DFT results

Task: estimate the MS2 result for tetragonal Ta$_{2}$Ru$_{3}$Al (space group P4/mmm).
Answer: cell volume (6 atoms) 88.38 Å³

Task: estimate the r²SCAN result for orthorhombic Gd$_{2}$NpO$_{6}$ (space group Immm).
Answer: cell volume (Z = 2) 231.7 Å³

Task: estimate the SevenNet-0 (machine-learned potential) result for orthorhombic TlInZnSiTe$_{4}$ (space group I222).
Answer: cell volume 507.0 Å³ and number of atoms in the cell 16

Q: What does r²SCAN give for cubic Bi$_{3}$AlO (space group Pm-3m)?
A: The cell volume is 120.1 Å³, the number of formula units Z is 1 and the volume per atom is 24.03 Å³.

Task: estimate the GGA-PBEsol result for α-TiCu$_{4}$.
Answer: cell volume (10 atoms) 121.4 Å³

Task: estimate the r²SCAN result for trigonal Zr$_{3}$Be$_{4}$Si$_{2}$ (space group P-3m1).
Answer: cell volume 127.7 Å³ and number of atoms in the cell 9

Task: estimate the r2SCAN+U result for orthorhombic ZnMn$_{3}$Ti$_{2}$O$_{8}$ (space group Imm2).
Answer: cell volume 320.3 Å³ and number of atoms in the cell 28

Q: What does PET-OMAD-S (machine-learned potential) give for rhombohedral CdAlBiTe (space group R3m)?
A: The cell volume (hexagonal axes) is 394.9 Å³ and the number of atoms in the cell is 12.

Task: estimate the rVV10 result for C28H14F2N4 (space group P-1).
Answer: cell volume (Z = 1) 508.0 Å³

Task: estimate the HSE06 result for trigonal Nb$_{5}$TaC$_{3}$N$_{3}$ (space group P3m1).
Answer: cell volume 128.4 Å³ and number of formula units Z 1

Task: estimate the r2SCAN+rVV10 result for BaGe2PN5 (space group P212121).
Answer: cell volume (36 atoms) 485.6 Å³

Task: estimate the GGA-PBEsol result for tetragonal Pt$_{4}$Ni$_{3}$PdGe$_{4}$ (space group I-42m).
Answer: cell volume 333.8 Å³, number of formula units Z 2 and volume per atom 13.91 Å³

Task: estimate the HSEsol result for Th3P4-type Nd$_{3}$Te$_{4}$.
Answer: cell volume (Z = 4) 830.2 Å³

Task: estimate the HSE06 result for triclinic Zr$_{6}$RuO (space group P-1).
Answer: cell volume (Z = 1) 152.3 Å³

Q: What does r2SCAN+rVV10 give for orthorhombic Cs$_{2}$Mn$_{3}$S$_{4}$ (space group Ibam)?
A: The cell volume (36 atoms) is 927.4 Å³.

Task: estimate the r²SCAN result for PaCo (space group Cmcm).
Answer: cell volume (Z = 4) 146.3 Å³

Q: What does r²SCAN give for cubic aurous sulfide (space group Pn-3m)?
A: The cell volume (6 atoms) is 147.1 Å³.

Q: What does LDA give for cubic perovskite AgMgF$_{3}$ (space group Pm-3m)?
A: The cell volume is 56.42 Å³ and the number of atoms in the cell is 5.

Q: What does r²SCAN give for cubic TaRu$_{16}$Si$_{15}$ (space group Fm-3m)?
A: The cell volume is 1615 Å³ and the number of formula units Z is 4.

Q: What does r²SCAN give for LuCuSn (space group P63mc)?
A: The cell volume (6 atoms) is 122.4 Å³.

Q: What does GGA-PBEsol give for AlHf2TaO8 (space group I-4)?
A: The cell volume is 248.2 Å³ and the number of formula units Z is 2.

Q: What does r²SCAN give for tetragonal ZrCu$_{2}$Al$_{5}$ (space group I4/mmm)?
A: The cell volume is 240.3 Å³ and the number of atoms in the cell is 16.

Q: What does r²SCAN give for Heusler DyCu2In?
A: The cell volume is 283.8 Å³ and the number of atoms in the cell is 16.

Task: estimate the r²SCAN result for orthorhombic Gd$_{2}$MgThO$_{6}$ (space group Cmc2$_{1}$).
Answer: cell volume 571.2 Å³, number of formula units Z 4 and volume per atom 14.28 Å³

Task: estimate the PET-OMAD-S (machine-learned potential) result for hexagonal ScRu$_{6}$P$_{4}$ (space group P-6m2).
Answer: cell volume 147.6 Å³ and number of formula units Z 1

Task: estimate the GGA-PBEsol result for body-centered cubic barium metal.
Answer: cell volume 116.1 Å³ and number of atoms in the cell 2

Q: What does PET-MAD-S 1.6+D3(BJ) (machine-learned potential) give for tetragonal YScN$_{2}$ (space group P4/nmm)?
A: The cell volume (8 atoms) is 103.7 Å³ and the volume per atom is 12.97 Å³.

Q: What does GGA-PBE give for TeO3 (space group Fd-3m)?
A: The cell volume is 1048 Å³ and the number of atoms in the cell is 64.

Q: What does PET-MAD-S 1.6 (machine-learned potential) give for Pb2Hg2SnSe5 (space group R3m)?
A: The cell volume (hexagonal axes) is 1601 Å³, the number of formula units Z is 6 and the volume per atom is 26.68 Å³.

Task: estimate the r²SCAN result for Fe3Sn2Ge (space group P6/mmm).
Answer: cell volume (Z = 1) 104.0 Å³ and volume per atom 17.34 Å³

Q: What does MACE-MPA-0 (machine-learned potential) give for cubic Ba$_{2}$SnBiO$_{6}$ (space group Fm-3m)?
A: The cell volume (40 atoms) is 640.4 Å³.

Q: What does LDA give for tetragonal Ca$_{2}$AgAl$_{7}$ (space group P4mm)?
A: The cell volume (Z = 1) is 195.9 Å³.